1. CaTc2Si2C in No. 123: DFT (PBE) magnetic moment 0.00 μB per formula unit
2. V4RhPtB4 in No. 47: r2SCAN meta-GGA total spin moment 0.00 μB/formula unit
3. TlPb2Nb3O10 in P3m1: r2SCAN meta-GGA net magnetic moment 0.00 μB per formula unit
4. FeTe in No. 63: WC total spin moment 0.00 μB/formula unit
5. wolframite-type MnMoO4: HSE06 hybrid DFT (remark: not the ground state) net moment 5.00 μB/formula unit
6. CaNi4O8 in R-3m: DFT (PBEsol) (remark: other calculations of this phase find no net moment) total magnetic moment 1.81 μB/formula unit
7. SrMg14ZnO16 in No. 123: HSE06 hybrid DFT M_tot per f.u. 0.00 μB
8. rhombohedral SrUO4: r2SCAN+rVV10 magnetic moment 0.00 μB per formula unit
9. B20 FeSi: MS2 magnetic moment 0.00 μB per formula unit
10. FeHfNb2O8 in No. 3: r2SCAN meta-GGA (remark: another spin order may be lower) total magnetic moment 4.00 μB/formula unit
11. Ni3Co4 in I4/mmm: SCAN total spin moment per formula unit 9.41 μB
12. BaLaGaO4 in No. 19: r2SCAN meta-GGA magnetic moment 0.00 μB per formula unit
13. ZrSiO in Cmcm: r2SCAN meta-GGA magnetic moment 0.00 μB/formula unit
14. Mn2O3 in No. 61: BLYP (remark: in its own antiferromagnetic order) magnetic moment per formula unit 0.00 μB
15. Cs2CuHgCl6 in No. 139: r2SCAN+rVV10 magnetic moment per formula unit 0.00 μB
16. TaGaSn in No. 129: r2SCAN meta-GGA total spin moment 0.00 μB per formula unit
17. Y4GeSi3 in Pmm2: r2SCAN meta-GGA net magnetic moment 0.00 μB/formula unit
18. TaNbC2 in No. 123: r2SCAN meta-GGA net magnetic moment 0.00 μB/formula unit
19. BaMnCuAs2 in Cccm: r2SCAN meta-GGA (remark: the magnetic order is undecided) magnetic moment 0.00 μB per formula unit
20. GdSnI8O23F in No. 1: r2SCAN+rVV10 (remark: the magnetic order is undecided) net moment per formula unit 7.00 μB
21. K4Cu3CdF12 in No. 229: r2SCAN meta-GGA total magnetic moment 3.0 μB per formula unit
22. AlVO4 in Cmcm: r2SCAN meta-GGA net magnetic moment 0.00 μB per formula unit
23. YCo4Sn2GeSb9 in No. 1: r2SCAN+rVV10 magnetic moment per formula unit 0.00 μB
24. Cs2MgS3 in P-1: r2SCAN+rVV10 magnetic moment 0.00 μB per formula unit
25. ZnB2Se4 in No. 82: r2SCANh net moment per formula unit 0.00 μB
26. La2Hg17 in No. 166: r2SCAN meta-GGA net moment 0.00 μB/formula unit
27. Sr8Ir4Co3Pt in No. 160: DFT (PBEsol) (remark: another spin order may be lower) magnetic moment 4.59 μB per formula unit
28. RbLaIn4I8 in No. 82: r2SCAN+rVV10 M_tot per f.u. 0.00 μB
29. Mg4V3O10(AsO4) in Cm: r2SCAN meta-GGA net magnetic moment 0.00 μB/formula unit
30. olivine-type NaLuGeO4: HSE06 hybrid DFT total magnetic moment 0.00 μB/formula unit
31. GdMg8 in No. 164: DFT (PBE) total spin moment 0.00 μB per formula unit
32. Ba3N2 in No. 167: r2SCAN meta-GGA net magnetic moment 0.00 μB/formula unit